Computed values

2H-CuAlO2 (P63/mmc) | DFT (PBEsol) | conventional cell volume: 79.25 Å³ | number of atoms in the cell: 8
TiPt6Zn (P4/mmm) | SevenNet-l3i5 (machine-learned potential) | cell volume V: 122.7 Å³ | number of formula units Z: 1 | volume per atom: 15.34 Å³